Calculations on Ca6MnSc(BO3)6 in #2 with Boltzmann equation in r²SCAN+U yield an average frequency-normalised phonon broadening at room temperature from r2SCAN+U Boltzmann transport calculations of 9.69 %. With DFT-r2SCAN, we obtain for Cu2AlTeSe2 in #36 an ε_1 at 633 nm of 4.3 and an ε_2 at 633 nm of 0.86. Calculations on La3Au3Sb4 in #220 with perturbation theory (r²SCAN) yield a high-frequency dielectric constant used as input to AMSET of 22.5. With DFT-r2SCAN, we obtain for Ru2P in Pnma a CIELAB lightness of 81, a CIE 1976 a* coordinate of 0.00, a b* coordinate in CIELAB colour space of 3 and a chroma C* of 3. With DFT-r2SCAN, we obtain for a disordered solid solution of V1.5Ti1.5B4 in #71 a formation energy from the elements of -0.94 eV atom⁻¹. Calculations on mobile electrons in InGaS3 in #36 with HSE06+SOC yield an absolute Seebeck coefficient S(T = 300 K) at doping level N = 1e+18 cm⁻³ of -312 μV K⁻¹, an absolute Seebeck coefficient S(T = 300 K) at doping level N = 1e+19 cm⁻³ of -136 μV K⁻¹ and an absolute Seebeck coefficient S(T = 300 K) at doping level N = 1e+20 cm⁻³ of -35 μV K⁻¹. Calculations on MgCo2Mn4O12 in #5 with r²SCAN+U+rVV10 yield a Mg-site V_zz of -1.10 ×10²¹ V/m², a quadrupole asymmetry parameter for magnesium of 0.36, an absolute value of eQV_zz/h at the magnesium nucleus of 5.29 MHz, a highest NQR transition frequency for Mg of 1.55 MHz, a Co-site V_zz of 3.61 ×10²¹ V/m² and a quadrupole asymmetry parameter for cobalt of 0.76. With r²SCAN+rVV10, we obtain for Rb2ZrS3 in #63 an average Rb Bader charge of 0.83 e, an average Zr Bader charge of 2.11 e and an average S Bader charge of -1.25 e. With DFT-r2SCAN, we obtain for Sc4Zr3TaN8 in #166 a reflectance (λ = 450 nm) of 9 %, a reflectance (λ = 550 nm) of 77 %, a reflectance (λ = 633 nm) of 86 % and a reflectance (λ = 650 nm) of 86 %. With r²SCAN+U+rVV10, we obtain for CdIn2CrCl6 in #87 a 300 K effective density of valence-band states N_V of 2.6e+19 cm^-3, a spacing between the uppermost valence band and the next one of like spin of 1.01 eV and a depth of the opposite-spin valence-band top below the VBM of 1.06 eV. With r²SCAN+rVV10, we obtain for PbBrCl (lead chlorobromide) in #62 a Cl-site V_zz of -3.38 ×10²¹ V/m², a quadrupole asymmetry parameter for chlorine of 0.28, an absolute value of eQV_zz/h at the chlorine nucleus of 6.68 MHz and a highest NQR transition frequency for Cl of 3.38 MHz. Calculations on Pb3Sn3S4Se2 in #156 (under uniaxial strain of +2% in the [0001] direction) with N12 yield a lowest optical-branch frequency at the BZ center (negative for an imaginary mode) of 21.19 cm⁻¹. With r²SCAN+U+rVV10, we obtain for Cs2MnVBr6 in #225 a Cs-site V_zz of 0.00 ×10²¹ V/m², a Mn-site V_zz of 0.00 ×10²¹ V/m², a V-site V_zz of 0.00 ×10²¹ V/m², a Br-site V_zz of 23.4 ×10²¹ V/m², a quadrupole asymmetry parameter for bromine of 0.00 and an absolute value of eQV_zz/h at the bromine nucleus of 175 MHz. Calculations on N on Si's site in orthorhombic ZnSiN2 in Pna21 with r²SCAN with HSE06 band edges yield a ZPL position for electron capture by a center of charge +1 of 2.69 eV, a Franck–Condon relaxation energy on electron trapping by the +1 charge state of 2.35 eV, an avg. phonon energy (e⁻ capture at q = +1) of 46 meV, a lower bound on the Huang–Rhys factor S for electron capture in charge state +1 of 51.0 and a classical electron capture barrier ΔE_b (initial charge +1) of 0.01 eV. Calculations on a (100)-oriented surface of ordered Ga0.5Al0.5N in #26 (top layer GaN, then AlN, from the bulk band edges) with DFT-r2SCAN yield a surface ionisation energy of 6.34 eV. With DFT-HSE06, we obtain for BaGa2Al4 in #65 (remark: doubtful: it includes the strain energy of another functional's geometry) a formation energy from the elements of -0.24 eV atom⁻¹. With DFT-r2SCAN, we obtain for La7Pt3 in P63mc a bulk modulus of 48 GPa. Calculations on a magnesium vacancy defect (Vac_Mg) in Mg2SiO4 (dimagnesium silicate) in #36 (Wyckoff site 4a, (x, y, z) = (0, 0.36, 0.17), atomic chemical potentials minimizing the defect formation energy) with r²SCAN with HSE06 band edges yield a defect formation enthalpy with the Fermi energy at midgap of -0.77 eV. With DFT-r2SCAN, we obtain for Ca12Pd6Sn in #204 a plasma energy of 2.16 eV, a root-mean-square Fermi velocity of 3.92 ×10⁵ m/s, an electrical resistivity times electron MFP of 44.9 ×10⁻¹⁶ Ω m² and a current spin polarization of -14 %. With DD-r²SCANH, we obtain for Ba2HFI2 in #115 (+1.6% [110] uniaxial strain, lateral dimensions fixed) a calculated minimum direct band gap of 5.668 eV. With r²SCAN+rVV10 with HSE06 band edges, we obtain for Cu vacancy in Cu3Ga3Te4Se2 in C2 (site 4c at 0.04 0 0.29) an ε(0/−1) − E_v of 0.03 eV and an E_c − ε(0/−1) of 1.28 eV. With r²SCAN+U, we obtain for CoPdPt2O6 in #65 (at T = 300 K) a lattice contribution to the thermal conductivity parallel to a of 24 W/m-K, a lattice thermal conductivity along [010] of 20 W/m-K and a κ_ph ∥ c of 39 W/m-K. With DFT-r2SCAN, we obtain for Sc2NiZn3 in R-3m an ab-plane electron-phonon resistivity at room temperature of 25.31 μΩ-cm, a ρ_ph(300 K) along c of 25.23 μΩ-cm, a λ_ep of 0.468 and an electron mean free path at room temperature of 4.525 nm. With DFT-r2SCAN, we obtain for Ta3Ru4 in #62 a mean Bader basin volume V_Bader of Ta of 12.9 Å³ and a mean Bader basin volume V_Bader of Ru of 17.5 Å³.